First-principles data

Formula, Symmetry, Theory, Result
CaAu2Si2, Fmmm, PET-MAD-S 1.6 (machine-learned potential), unit cell volume 379.4 Å³; number of atoms in the cell 20
silver cadmium chromium fluoride AgCdCrF6, P-31c, PBE+U, unit cell volume 261.5 Å³; number of formula units Z 2
Sn5GeSi4, Cm, MACE-MPA-0 (machine-learned potential), unit cell volume 549.3 Å³; number of formula units Z 2
intermetallic BaCa2Bi2, P-3m1, DFT (PBEsol), unit cell volume 196.4 Å³; number of formula units Z 1
SiTeSe, P21/c, r2SCAN+rVV10, unit cell volume (48 atoms) 1472 Å³
Ba2Sc4ZrNbO12, Pm, DFT (PBEsol), unit cell volume (20 atoms) 249.6 Å³
MnPtTe2, Pmma, DFT (PBEsol), unit cell volume (8 atoms) 164.9 Å³
Dy3Au8In5, Pm-3m, DFT (PBE), unit cell volume (Z = 1) 344.5 Å³
hafnium zirconium carbide HfZr3C, Pm-3m, TM, unit cell volume 96.79 Å³; number of atoms in the cell 5
AgAlSiSe4, I-4, DFT (PBEsol), unit cell volume 344.3 Å³; number of atoms in the cell 14
Al2BP2As, I-4m2, DFT (PBEsol), unit cell volume 216.0 Å³; number of atoms in the cell 12; volume per atom 18.00 Å³
cadmium zinc chloride Cd2ZnCl6, P-31m, r2SCAN+D4, unit cell volume (Z = 1) 202.4 Å³
mercury bismuth chloride Hg2BiCl, R3m, PET-OMat-S (machine-learned potential), "unit cell volume (hexagonal axes, Z = 3) 465.5 Å³"
tantalum iridium germanide TaIrGe, P4/nmm, r2SCAN meta-GGA, unit cell volume (6 atoms) 114.0 Å³; volume per atom 18.99 Å³
ReSeS, P-3m1, rev-vdW-DF2, unit cell volume 224.8 Å³; number of formula units Z 4
Hf2S2SeTe, Pm, PBE+D3(BJ), unit cell volume 289.1 Å³; number of formula units Z 2
calcium nitride Ca2N, R-3m, PBE+D3(BJ), unit cell volume (hexagonal axes) 206.3 Å³; number of formula units Z 3
molybdenum phosphide MoP, I41md, TPSS, unit cell volume (Z = 4) 115.6 Å³
Y2Zn4AlGa3, C222, MACE-MPA-0 (machine-learned potential), unit cell volume 369.8 Å³; number of formula units Z 2
CuGa2AsTe2, I-4m2, DFT (PBEsol), unit cell volume (Z = 2) 304.5 Å³
Eu2STe, R-3m, PET-OMat-S (machine-learned potential), unit cell volume (hexagonal axes) 358.7 Å³; number of formula units Z 3
calcium gallium oxide Ca3GaO, Pm-3m, r2SCAN meta-GGA, unit cell volume 108.5 Å³; number of formula units Z 1
intermetallic Ir3Sn7, Im-3m, r2SCAN meta-GGA, unit cell volume 839.6 Å³; number of formula units Z 4
MoPd5Au2, I4/mmm, r2SCAN meta-GGA, unit cell volume 249.0 Å³; number of formula units Z 2
ZnCr2F12, P-1, r2SCAN+U+rVV10, unit cell volume 176.1 Å³; number of atoms in the cell 15
La4AsS7, P-4m2, SevenNet-0 (machine-learned potential), unit cell volume (12 atoms) 275.2 Å³
intermetallic ZrWMo, Imma, r2SCAN meta-GGA, unit cell volume (Z = 4) 220.6 Å³
Cr2OSBr2, Pmm2, rev-vdW-DF2, unit cell volume (Z = 1) 120.9 Å³; volume per atom 20.16 Å³
K2PdClBr3, Amm2, r2SCAN+SOC, unit cell volume 458.0 Å³; number of atoms in the cell 14
calcium bismuth telluride CaBi2Te4, R-3m, r2SCAN meta-GGA, "unit cell volume (hexagonal axes, Z = 3) 749.3 Å³"
antifluorite K2Po, -, DFT (PBEsol), unit cell volume (12 atoms) 567.0 Å³
titanium ruthenium bismuth arsenide Ti2Ru3BiAs, Cm, HSE06 hybrid DFT, unit cell volume 226.3 Å³; number of formula units Z 2